First-principles data

- cubic PrB₆ (111) on β-TeO₃ (0001): r2SCAN+rVV10 with HSE06 band edges (remark: this method failed a lab check: a barrier's change between two metals on one substrate; 4f levels left out) barrier height Φ_Bn 0.18 eV, barrier height Φ_Bp 2.96 eV